First-principles data

| crystal | space group | system | functional | remark | result | expt. |
|---|---|---|---|---|---|---|
| PdPtZnGa | F-43m, cubic | - | r²SCAN | - | plasma energy 7.91 eV; Fermi-surface rms average of vF 9.74 ×10⁵ m/s; product of resistivity and mean free path 7.88 ×10⁻¹⁶ Ω m² | - |
| orthorhombic YGe(001) on a cubic KCl(100) substrate | - | - | r²SCAN+rVV10 | this method failed a lab check: work of separation | separation work 0.43 J/m² | - |
| Cs3VO4 | Pnma | - | r²SCAN | - | ΔHf -2.4 eV per atom | - |
| MgAs2 | I4122 | Sn on As's site, in the growth that favours it most | r²SCAN with HSE06 band edges | - | defect formation energy ΔHD,q (q = +3, EF = EV) 0.87 eV; defect formation energy ΔHD,q (q = +2, EF = EV) 1.56 eV; defect formation energy ΔHD,q (q = +1, EF = EV) 1.21 eV; defect formation energy ΔHD,q (q = 0, EF = EV) 1.64 eV; defect formation energy ΔHD,q (q = -1, EF = EV) 2.39 eV | - |
| Ba3Sc2WO9 | P-3m1, trigonal | - | r²SCAN | - | V/N 14 Å³ per atom | - |
| In2SnPb | I-4m2, tetragonal | - | r²SCAN | - | min. optical phonon freq. at Γ (imag. as negative) 46.60 cm^-1 | - |
| Tl2GaCrCl6 | P-1, triclinic | - | HSE | - | maximum magnitude of the atomic-sphere moment μ(Cr) 2.84 Bohr magnetons | - |
| SrAgSF | P4/nmm, tetragonal | - | r²SCAN | - | Δa/a (%) per 1% ΔV/V 0.26; Δc/c0 in percent at a ΔV/V0 of 1% 0.47 | - |
| L21 ScNi2Ga(100) surface | - | terminated by half a layer of Ni over ScGa | r²SCAN | - | average surface stress (fxx + fyy)/2 (positive in tension) 1.4 N/m | - |
| Li4O(O2) | P6_3mc, hexagonal | - | r²SCAN | - | calculated band gap 3.2 eV | - |
| ZnTe | P4_2/mnm, tetragonal | - | r²SCAN+rVV10 | - | calculated band gap 1.9 eV | ZnTe (F-43m): band gap 2.2 eV (approximate) |
| Ru2InSn | Fm-3m, cubic | - | r²SCAN | - | V/N 16 Å³ per atom | - |
| MnGa2AlS6 | C2/c, monoclinic | 300 K | r²SCAN | - | intragrain lattice thermal conductivity along a for a grain size of 100 nm 2.1 W/(m·K); lattice contribution to the thermal conductivity along b within one grain of size 100 nm 2.3 W/(m·K); intragrain lattice thermal conductivity along c for a grain size of 100 nm 2.7 W/(m·K) | - |
| K2Pb2Te3 | I2_13, cubic | - | r²SCAN+rVV10 | - | theoretical density 5.87 g/cm^3; E_hull (compound itself excluded from the hull) 16 meV atom⁻¹; cohesion energy 3.01 eV per atom | - |
| NaGeSb | R3m, rhombohedral | - | N12 | - | stiffness matrix element C44 11.63 GPa; Hill-averaged Poisson ratio 0.249; vL (polycrystal) 3.380 km/s; transverse wave speed cT in a polycrystalline solid 1.954 km/s; Debye temperature from elastic wave velocities 214.1 K | - |
| TlFe(PO4)2 | C2/m | - | r²SCAN+U | - | max. atomic-sphere spin moment ms 4.00 Bohr magnetons | - |